Simulation summary

compound & symmetry & case & functional & remark & result \\
\hline
NiC$_{2}$N$_{2}$SeS & Cm, No. 8 & +3% uniaxial strain along [010] & rVV10 & - & wavenumber of the lowest-lying optical phonon at the Brillouin zone centre (negative if imaginary) 101.6 cm-1 \\
Li2Ca2P6O18·8H2O & P-1 & - & r2SCAN & - & calculated energy band gap 6.1 eV \\
In$_{3}$Ga$_{2}$P$_{2}$Bi$_{3}$ & C2, No. 5 & - & PET-MAD-S 1.6 (machine-learned potential) & - & wavenumber of the lowest-lying optical phonon at the Brillouin zone centre (negative if imaginary) 44.80 cm-1 \\
Zr$_{6}$MnCu & I4/mmm, No. 139 & - & r²SCAN + spin-orbit coupling & - & Cu orbital moment for magnetization along the c axis -0.003 μB; local orbital moment on Cu for spin quantisation along the a axis 0.001 μB \\
LaPdSn$_{2}$ & Cmcm, No. 63 & - & r2SCAN & - & volume 25 Å3/atom \\
HfOsSi & P$\bar{6}$2m, No. 189 & - & r2SCAN & - & reflection dip wavelength λ$_{dip}$ 630 nm; minimum reflectance of the dip 39 % \\
Sn0.762Nb0.238Se2 & P-3m1 & random alloy & r²SCAN+rVV10 & - & volume 26 Å3/atom \\
MoSi2-type OsAl$_{2}$ & - & - & r²SCAN-L & - & calculated lowest direct bandgap 1.32 eV \\
Pt$_{3}$Cd$_{2}$ & I4/mmm, No. 139 & - & r2SCAN & - & bulk modulus B$_{0}$ 178 GPa \\
HfZrIrCu & F$\bar{4}$3m, No. 216 & - & r2SCAN & - & average Bader volume per Hf atom 13.8 Å^3; average Bader volume per Zr atom 13.5 Å^3; average Bader volume per Ir atom 26.2 Å^3; average Bader volume per Cu atom 16.0 Å^3 \\
YSc$_{2}$MgRh$_{4}$ & R$\bar{3}$m, No. 166 & - & r2SCAN & - & real part of the relative permittivity at 633 nm -6.0; ε$_{2}$ at 633 nm 12 \\
amorphous SiO2/largely crystalline HfO2 with an oxide layer of 50% Mg and 50% Tm, at 3.6×10¹⁴ cations/cm² & - & - & r2SCAN & a learned potential made the glass; this method failed its lab check & ΔVt -0.260 V; added stack thickness Δt 1.033 Å; per-cation energy referenced to the corresponding crystalline oxide 0.221 eV \\
ZrSnS$_{4}$ & - & atomically thin sheet & optPBE-vdW & - & E$_{vac}$ − E$_{CBM}$ 5.4 eV \\
MgMn$_{5}$Se$_{6}$ & C2/m, No. 12 & - & r²SCAN and PBEsol+U & - & electronic contribution to the dielectric constant 8.76; ε$_{ionic}$ 15.8; refraction index 2.96; birefringence δ 0.015; sub-gap reflectivity R 0.245; clamped-ion polarisability 41.5 Å³ per formula unit \\
TiNiAuZn & F-43m & - & r2SCAN & - & Drude plasma frequency 4.80 eV; r.m.s. Fermi speed 4.10 ×10⁵ m/s; ρ$_{0}$ × λ 9.27 ×10⁻¹⁶ Ω m² \\
La$_{5}$Y & P4/mmm, No. 123 & - & r2SCAN & - & shortest La–La distance 3.75 Å; shortest La–Y distance 3.75 Å \\